formula & symmetry & system & method & linear specific heat coefficient γ [mJ/(mol K²)] \\
\hline
CrIr3 & P63/mmc & - & PBEsol+DMFT & 9.548 \\
manganese silicide MnSi2 & P4/mmm, #123 & - & PBEsol+DMFT & 5.136 \\
manganese molybdenum phosphide MnMoP2 & P63/mmc, #194 & (11-20) face, 6.4 Å slab & PBEsol+DMFT & 19.000 \\
titanium telluride Ti2Te & I4/mmm, #139 & (001) face, 13.1 Å slab & PBEsol+DMFT & 14.052 \\
titanium iridium silicide Ti2IrSi5 & C222, #21 & - & PBEsol+DMFT & 12.408 \\
Ta-W-Mo compound TaW6Mo & P4/mmm, #123 & - & PBEsol+DMFT & 7.664 \\
La2FeGe4 & Amm2 & - & PBEsol+DMFT & 31.703 \\
Mg-Co-Ir-Sn compound MgCoIrSn & F-43m, #216 & +3% equibiaxial strain in (110) & PBEsol+DMFT & 12.796 \\